Crystal  Symmetry  System  Method  Result
F₆GeK₂Mn  R3̄  (0001) biaxial strain, ε = +2%  HSE  largest spin moment on one atom 4.637 μB; energy relative to the unstrained cell 3.441 meV/atom; mean in-plane stress, positive in tension 1.911 GPa
C₂CdFeO₆  R3̄  -  rSCAN  largest spin moment on one atom 3.691 μB
Ba₂MnO₆Ti  Fm3̄m  same cell size and shape as Ba₂ZrMnO₆  PBEsol+U  largest spin moment on one atom 3.186 μB